Computed values

DFT (r2SCAN) predicts that FeGaB in R-3m has a volume of 11.2 Å³/atom. r2SCAN+U+rVV10 gives FeNF2 in C2/m an ω_max of 2407 1/cm. hybrid DFT (HSE06) gives aluminium niobate in F-43m a calculated bandgap energy of 6.62 eV. ωB97X gives the rubidium silver fluoride RbAgF6 in R-3m a calculated bandgap energy of 8.79 eV. DFT (r2SCAN) predicts that Sn2ZnIr2RhY3 in Amm2 has a main component Vzz of the EFG tensor at Sn of -3.15 ×10²¹ V/m². r2SCAN+rVV10 gives the palladium vanadium selenide PdV2Se6 in C2/m a lightness (L*) of 71, a CIELAB red-green coordinate a* of 1, a yellowness (b*) of -1 and a chroma C* of 2. DFT (r2SCAN) gives the hafnium titanium phosphide Hf2TiP2 in P4/mbm an electronic density of states N(EF) with SO coupling of 0.33 per eV per atom and an atomization energy per atom with SOC of 5.90 eV atom⁻¹. DFT (r2SCAN) gives Li2MgGeO4 in Pmn21 (at 300 K) a median free path of the heat carriers of 53 nm, a median group speed of heat-conducting phonon modes of 3.4 km/s and a median lifetime of the phonons responsible for heat conduction of 15 ps. r2SCAN+rVV10 gives C2H2CdClN3 in C2/c an energy separation between the two highest valence bands of 0.01 eV. DFT (r2SCAN) predicts that the thorium aluminum carbide Th3AlC3 in P4/mmm has a formation energy of -0.45 eV atom⁻¹. DFT (r2SCAN) gives a randomly mixed alloy of Mn0.75Be0.25Se in F-43m a formation energy of -0.91 eV atom⁻¹. r2SCAN+rVV10 gives C20H24CuN18O8 in P-1 a dNN(Cu–N) of 1.98 Å. SOGGA11 gives the Mg-Ag-Cu compound Mg3AgCu2 in P4/mmm a N(E) within ~0.2 eV of EF of 0.323 states/eV per atom. DFT (r2SCAN) predicts that the lanthanum cobalt silicide La5CoSi2 in Pbam has a Si 3p electron count per atom (filled states) of 3.0 and a normalized first moment of the occupied Si 3p projected density of states about EF of -1.57 eV. sX-LDA predicts that magnesium cyanamide in R-3m (-1.6% uniaxial strain parallel to [11-20]) has a calculated bandgap energy of 4.59 eV. DFT (r2SCAN) gives the cobalt aluminum silicide Co6AlSi in P4/mmm a net magnetization of 1.20 T and a spin polarisation at the Fermi level of -24 %.